First-principles data

Task: estimate the r2SCAN result for Ba2SnIr3O12 in No. 5.
Answer: distance to the next valence band of its spin 0.00 eV

Task: estimate the r2SCAN+U+rVV10 result for TiIBr2 in No. 38.
Answer: distance to the next valence band of its spin 0.00 eV

Task: estimate the r2SCAN+U+rVV10 result for LiTl3Co2Cl8 in No. 164.
Answer: distance to the next valence band of its spin 0.00 eV

Task: estimate the r2SCAN+U result for Ni3Ti2Te3O16 in No. 8.
Answer: distance to the next valence band of its spin 0.15 eV